Computed values

* CaLaNi [I4mm]: MACE-MPA-0 (machine-learned potential) average volume per atom 28.6 Å³ per atom
* RhHgTl3 [C2/m]: r2SCAN+rVV10 average volume per atom 23.7 Å³ per atom
* Sr2PtGe [P2_1/m]: DFT-r2SCAN B_0 46 GPa
* chalcopyrite copper gallium telluride: DFT-r2SCAN strong-absorption onset (α = 10 μm⁻¹) 1.540 eV, reflectivity at 589 nm 34.62 %, index of refraction n for 589 nm light 3.160, extinction coefficient at 589 nm 1.425, index of refraction n for 193 nm light 1.622, extinction coefficient at 193 nm 2.347 [lab value: refractive index 3.3 (chalcopyrite)]